| Compound | Symmetry | Functional | Result |
|---|---|---|---|
| MgO | Fm-3m | LDA | cell volume V (Z = 4) 73.31 Å³ |
| tetragonal LaCu$_2$Ga$_2$ | I4/mmm, #139 | PBEsol | unit cell volume (Z = 2) 178.9 Å³; volume per atom 17.89 Å³ |
| BaAuGa3 | I4mm | r2SCAN+rVV10 | volume of the conventional unit cell 222.3 Å³; number of atoms in the cell 10 |
| monoclinic Hg$_6$SeTe$_5$ | Cm, #8 | PBEsol | unit cell volume 804.6 Å³; number of atoms in the cell 24 |
| B1 CaPo | - | HSE06 | unit cell volume 279.6 Å³; number of formula units Z 4; volume per atom 34.95 Å³ |
| rhombohedral AgTa(BO$_3$)$_2$ | R$\bar{3}$, #148 | r2SCAN | volume of the conventional unit cell (hexagonal axes) 337.2 Å³; number of formula units Z 3 |
| LiGaS2 | Pna21 | PBE0 | volume of the conventional unit cell (16 atoms) 321.9 Å³; volume per atom 20.12 Å³ |
| tetragonal K$_2$Li$_2$SSe | P4mm, #99 | PBEsol | conventional cell volume 134.5 Å³; number of atoms in the cell 6 |
| ramsdellite TiO$_2$ | - | HSE06 | cell volume V (12 atoms) 136.3 Å³; volume per atom 11.36 Å³ |
| cubic ReSi | P2$_1$3, #198 | rVV10 | unit-cell volume (Z = 4) 112.8 Å³; volume per atom 14.10 Å³ |
| hexagonal Zr$_2$Fe$_3$Al | P6$_3$/mmc, #194 | r2SCAN | cell volume 183.4 Å³; number of atoms in the cell 12; volume per atom 15.28 Å³ |
| triclinic RbScTeSe | P1, #1 | r2SCAN | volume of the conventional unit cell (Z = 3) 371.5 Å³ |
| Ba3Zr2O7 | I4/mmm | PBEsol | unit cell volume 378.4 Å³; number of atoms in the cell 24 |
| Zr2FeNiSb2 | I-42d | r2SCAN | cell volume V (Z = 4) 451.7 Å³; volume per atom 18.82 Å³ |
| tetragonal Zn$_4$STe$_3$ | I$\bar{4}$2m, #121 | HSE06 | unit cell volume 423.0 Å³; number of formula units Z 2 |
| monoclinic LiAg$_2$FeF$_6$ | P2$_1$/c, #14 | PBE+U | cell volume 252.6 Å³; number of formula units Z 2; volume per atom 12.63 Å³ |
| monoclinic CsRbAg$_6$Te$_2$S$_2$ | Cm, #8 | r2SCAN | unit cell volume 818.4 Å³; number of formula units Z 2 |
| Co3Sn3Ge3IrTe6 | R-3 | r2SCAN | volume of the conventional unit cell (hexagonal axes) 2196 Å³; number of atoms in the cell 96 |
| orthorhombic BaLu$_2$NiO$_5$ | Immm, #71 | HSE06 | unit cell volume 238.8 Å³; number of atoms in the cell 18; volume per atom 13.27 Å³ |
| trigonal InAuPdSn | P3m1, #156 | PET-MAD-S 1.6 (machine-learned potential) | unit cell volume 84.87 Å³; number of atoms in the cell 4; volume per atom 21.22 Å³ |
| orthorhombic RhCu$_3$Ag$_2$ | Amm2, #38 | PBEsol | volume of the conventional unit cell (Z = 2) 162.8 Å³ |
| Li8SnPbO8 | Amm2 | r2SCAN | cell volume (36 atoms) 381.6 Å³ |
| bcc In | - | AM05 | unit cell volume 51.52 Å³; number of atoms in the cell 2 |
| tetragonal Y$_4$InS$_3$ | I4/mmm, #139 | HSE06 | volume of the conventional unit cell 373.0 Å³; number of atoms in the cell 16 |